Simulation summary

YBiO4 (space group P2/c), Zr replacing Y (Zr_Y), assuming phase equilibrium with the bulk decomposition products | r2SCAN with HSE06 band edges (remark: further charges may be stable) | formation energy with Fermi level at valence band top (charge +1) -1.40 eV
Nb4AlC3 MAX phase, electrons | HSE06 with spin–orbit coupling | Seebeck coefficient at 600 K (doping 1e+18 per cm³) -26 μV/K | Seebeck coefficient at 600 K (doping 1e+19 per cm³) -26 μV/K | Seebeck coefficient at 600 K (doping 1e+20 per cm³) -26 μV/K | Seebeck coefficient at 600 K (doping 1e+21 per cm³) -27 μV/K
Y2HgO4 (space group C2/m) | DFT (r2SCAN) | formation energy -2.9 eV/atom
MgHgZn2Se4 (space group I-42m), self-trapped electron | r2SCAN+rVV10 (remark: no self-trapped carrier was found) | trapping energy 0.00 eV
C4H4CoN2O10V4 (space group P21/m) | r2SCAN+rVV10 | field gradient Vzz (Co) -13.8 ×10²¹ V/m² | field gradient's asymmetry (Co) 0.77 | quadrupole coupling size (Co) 140 MHz | highest NQR line (Co) 28.2 MHz
Tl3WI2Br6 (space group P-1) | r2SCAN+U+rVV10 shifted to the HSE06 gap | refractive index at 589 nm (at 44° from a) 2.02 | refractive index at 589 nm (at 33° from b) 2.48 | refractive index at 589 nm (at 27° from c) 2.80
NaLaTiO4 (space group P4/nmm) | DFT (r2SCAN) | mean electron effective mass 0.93 m_e
Cs13Fe17O32 (space group I-4) | r2SCAN+U | volume 18 Å³/atom